Within rev-vdW-DF2, a neutral vacant Pt site (Va_Pt) in Y₅Rh₂Pt intermetallic [Fmmm, No. 69] (supercell of 32 atoms) is found to have a N(E) within ~0.4 eV of E_F of 0.918 states/eV per atom.
Within r²SCAN+rVV10, Y₄SiAsS₂ [P2/m, No. 10] (remark: doubtful) is found to have a N(E) within ~0.4 eV of E_F of 0.213 states/eV per atom.
Within r2SCAN, lead mercury telluride (PbHg₃Te₄) [Amm2, No. 38] (Imm2 ordering) (remark: doubtful: a label or description may not fit the structure that was computed) is found to have a N(E) within ~0.4 eV of E_F of 0.217 states/eV per atom and a ΔE vs. Amm2 order of -0.004 meV atom⁻¹.
Cu substituting for Ni (site 3 of 4) in Fe6PtPdNi4 [P4mm] (12.5% Cu) was studied in r2SCAN, where its N(E) within ~0.4 eV of E_F equals 0.644 states/eV per atom, its DOS spin polarization near E_F equals -55.61 %, its net spin magnetisation per cell equals 41.21 Bohr magnetons and its largest single-site spin moment (m_max) equals 3.010 Bohr magnetons.
yttrium zirconium antimonide (YZrSb) [P4/nmm, No. 129] was studied in vdW-DF-C09, where its N(E) within ~0.4 eV of E_F equals 0.845 states/eV per atom.
Within r²SCAN+rVV10, zirconium tantalum gallium carbide (ZrTaGaC) [P3m1, No. 156] is found to have a N(E) within ~0.4 eV of E_F of 0.307 states/eV per atom.
RhRu₃Ni₂ intermetallic [Pm, No. 6] was studied in SOGGA, where its N(E) within ~0.4 eV of E_F equals 1.339 states/eV per atom.
Ga7AlN5As3 [P3m1] (-1.5% biaxial strain in the (0001) plane) was studied in HSE06, where its N(E) within ~0.4 eV of E_F equals 0.057 states/eV per atom, its energy difference ΔE with respect to the unstrained lattice equals 5.664 meV atom⁻¹ and its ⟨σ_∥⟩ (tension positive) equals -4.143 GPa.